DFT results

| crystal | space group | case | theory | remark | result |
|---|---|---|---|---|---|
| monoclinic TlK₃Cl₆ | No. 14 | - | r2SCAN+rVV10 | - | second-order elastic constant C44 8.2 GPa; second-order elastic constant C55 4.6 GPa; second-order elastic constant C66 9.0 GPa; second-order elastic constant C15 -1.4 GPa; second-order elastic constant C25 -2.1 GPa; second-order elastic constant C35 5.8 GPa |
| monoclinic TaHfSe₄ | No. 11 | - | r2SCAN+rVV10 | - | E_f -1.21 eV per atom |
| cubic Zn₆AgCa₁₂ | No. 204 | - | r2SCAN | - | EFG V_zz (Ag) 0.00 ×10²¹ V/m² |
| La4CSe3 | P2/c | - | HSE06 | - | computed band gap 0.00 eV |
| cubic Pd₅Se₈ | No. 216 | - | r2SCAN | - | electronic density of states at the Fermi level N(E_F) 0.31 per eV per atom |
| tetragonal Pd₂VNb | No. 123 | - | r2SCAN | - | plasma energy ħω_p 4.12 eV; root-mean-square Fermi velocity 3.65 ×10⁵ m/s; ρ_0 × λ 12.2 ×10⁻¹⁶ Ω m²; ω_p,min 3.49 eV; ω_p,max 4.40 eV; ρλ product along the best axis 11.2 ×10⁻¹⁶ Ω m² |
| cubic SnVNbTi | No. 216 | - | r2SCAN | - | volume 17.3 A^3/atom |
| tetragonal BiPd₆Cr | No. 123 | - | r2SCAN | - | average Bader volume of Cr 11.1 Å3; average Bader volume of Pd 16.4 Å3; average Bader volume of Bi 18.3 Å3 |
| monoclinic C₁₀H₂₄N₂O₄ | No. 12 | - | r2SCAN+rVV10 | - | E above hull 57 meV per atom; atomization energy per atom 4.27 eV per atom; density 1.17 g/cc |
| MnNpI6 | P-31m | - | r2SCAN+U+rVV10 | - | effective mass of electrons 8.80 mₑ |
| monoclinic Ti₂CoS₄ | No. 12 | at 2 GPa | GFN1-xTB (tight binding) | doubtful: it relaxed to a cell whose proportions differ from the given one's by over 8% | density of states within about 0.2 eV of the Fermi energy 1.768 states/eV per atom |
| Hf4TiC5 | R-3m | double counting: fixed, bands: pbesol, kelvin: 600 | PBEsol+DMFT at 600 K with a fixed double counting, paramagnetic | - | computed paramagnetic-phase band gap from dynamical mean-field theory 0.0 eV; DFT+DMFT mass enhancement factor 1.00; Sommerfeld constant per formula unit calculated within DMFT 3.4 mJ/(mol K²); largest long-time local moment (z component, paramagnetic DMFT) 0.00 μB; largest equal-time local moment ⟨m_z²⟩^(1/2) from dynamical mean-field theory (DMFT) 1.47 μB |
| rhombohedral RuAlSr₂O₆ | No. 166 | - | r2SCAN | - | average QTAIM charge of Sr 1.65 e; average QTAIM charge of Al 2.59 e; average QTAIM charge of Ru 2.03 e; average QTAIM charge of O -1.32 e |
| amorphous ZrO2 | - | interstitial Co, mean over sites | HSE06 | this method missed its lab check; a learned potential made the glass | vertical charge transition level above the VBM, charge +1 to +2 2.20 eV; vertical CTL (+1 → +2) depth from the CBM 3.01 eV; vertical charge transition level above the VBM, charge 0 to +1 3.11 eV; vertical CTL (0 → +1) depth from the CBM 2.05 eV |
| triclinic SnTlS₃ | No. 2 | - | r2SCAN+rVV10 | - | EFG V_zz (Tl) -3.00 ×10²¹ V/m²; Tl quadrupolar asymmetry parameter η_Q 0.76; EFG V_zz (Sn) -3.48 ×10²¹ V/m²; Sn quadrupolar asymmetry parameter η_Q 0.60 |
| orthorhombic Rh₆Ti₅Mg | No. 71 | - | r2SCAN | - | interband ε_2 averaged over 800–2500 nm 28 |
| hexagonal AlTaZr | No. 194 | - | PBEsol | without LO-TO splitting | highest optical phonon frequency at Γ 351 cm^-1 |
| orthorhombic Ge₂ON₂ | No. 36 | C-on-N substitution (C_{N}) | r2SCAN with HSE06 band edges | further charges may be stable | E_ZPL (hole capture, initial charge -1) 2.53 eV; E_rel (h⁺ capture at q = -1) 0.80 eV; mean phonon energy E_ph for capture of a hole by the -1 charge state 61 meV; lower bound on the Huang–Rhys factor S for hole capture in charge state -1 13.2; classical hole capture barrier (q = -1) 0.93 eV; emission peak energy for radiative hole capture in charge state -1 1.73 eV |
| orthorhombic Al₁₁La₃ | No. 71 | - | r2SCAN | - | computed band gap 0.00 eV |
| wolframite-type ScNbO4 | P2/c | - | HSE06+BSE | - | lowest direct exciton binding energy 0.652 eV; photon energy of the first optically allowed exciton resonance 4.638 eV; refractive index n at 589 nm with electron-hole interaction 2.347 |
| orthorhombic La₂Te₅ | No. 63 | - | r2SCAN+rVV10 | - | shortest Te–Te distance 3.16 Å; nearest-neighbour La–Te distance 3.27 Å |
| tetragonal Cu₂BaF₈ | No. 97 | - | HSE06 | - | computed band gap 4.07 eV |
| Ti5ZnAl2 | I4/mmm | - | r2SCAN | - | Ti-3d N(E_F) per eV per Ti atom 1.29; Zn-3d N(E_F) per eV per Zn atom 0.024; Al-3p N(E_F) per eV per Al atom 0.22 |
| tetragonal FeNaBr₄ | No. 112 | - | r2SCAN+U+rVV10 | - | nearest-neighbour Fe–Br distance 2.36 Å; nearest-neighbour Na–Br distance 2.79 Å |